At the r2SCAN+rVV10 level, BaLaAgTe2Se [Cmcm] shows a per-atom electron population of the occupied Ag(4d) states of 9.8, an occupied Ag 4d band centre relative to the VBM of -3.93 eV, a per-atom electron population of the occupied Ba(5p) states of 6.0, an occupied Ba 5p band centre relative to the VBM of -13.08 eV, a per-atom electron population of the occupied La(5d) states of 1.9 and a per-atom electron population of the occupied La(4f) states of 0.2. According to r2SCAN, MgNi2In4 [R-3m, rhombohedral] has a L* value of 79, a CIE a* of 3, a color parameter b* of -7 and a CIELAB chroma of 7. According to r2SCAN, Fe6GaAl [Cmmm] has a net magnetization of 1.75 T and a spin polarization P at the Fermi energy of -49 %. According to r2SCAN, MgRuSi [I4mm, tetragonal] has a NN Ru–Si separation of 2.42 angstrom and a NN Mg–Ru separation of 2.80 angstrom. At the r2SCAN level, K3FeMo2O9 [Cmcm, orthorhombic] shows a total magnetic moment per atom of 0.0 μB/atom. At the r2SCAN level, the (001) surface of Sb5Se8 [F-43m] (17.5 Å film) shows a nearest-neighbor distance averaged over all atoms of 2.663 angstrom, a slab thickness between the outermost nuclei of 14.73 angstrom and a separation of the closest pair of atoms of 2.525 angstrom. At the HSE06 level, Sc2InTe2S2 [C2/m, monoclinic] (remark: doubtful: it relaxed to a cell whose proportions differ from the given one's by over 8%) shows a DOS near E_F (about ±0.4 eV) of 0.147 states/eV per atom and a ΔH_mix relative to Sc3Te2S2 (C2/m) and In3Te2S2 (C2/m) of 1.907 meV atom⁻¹. According to r2SCAN, Y5In4Ga [P4/mmm] has a bulk modulus K of 63 GPa.